Computed values

[r2SCAN] LaNi4Rh [Cmmm]: rhodium 4d occupation number per atom = 8.4, band center ε_4d − EF of occupied Rh states = -2.38 eV
[r2SCAN+rVV10] amorphous Sn43Ga34Zn23 oxide (remark: a learned potential made the glass): material density = 5.953 g cm⁻³, E = 120.026 GPa, average cation coordination number = 5.128, average distance between bonded atoms = 1.999 Å, ΔE_form = -1.797 eV/atom
[r2SCAN] LaAgTa2O7 [I-4m2]: ε∞ = 4.34, ionic dielectric constant ε_ion = 31.7, optical refractive index = 2.08, birefringence magnitude = 0.028, reflectance in the transparent region below the gap = 0.124, αel = 20.4 Å³ per formula unit
[HSE06+SOC] alpha-boron suboxide, negative charge carriers (e⁻): peak thermoelectric power factor per relaxation time at 300 K = 2.4 ×10¹⁰ W/(m K² s), peak thermoelectric power factor per relaxation time at 600 K = 6.7 ×10¹⁰ W/(m K² s), peak thermoelectric power factor per relaxation time at 900 K = 12 ×10¹⁰ W/(m K² s)